- monoclinic Al3P2As [C2/m], C2/m configuration: GFN1-xTB (tight binding) ΔE relative to the Immm configuration 3.461 meV/atom